With DFT (r2SCAN), we obtain for rhombohedral Ca₃Pd₂Pt₇ intermetallic in R-3m, no. 166 a Fermi-level DOS including spin-orbit effects of 0.50 per eV per atom.
Calculations on tetragonal strontium platinum germanide SrPt₃Ge in P4/nmm, no. 129 with DFT (r2SCAN) yield a Sr 4d partial density of states at the Fermi level per eV per Sr atom of 0.13, a Pt 5d partial density of states at the Fermi level per eV per Pt atom of 0.23, a Ge 4s partial density of states at the Fermi level per eV per Ge atom of 0.022 and a Ge 4p partial density of states at the Fermi level per eV per Ge atom of 0.26.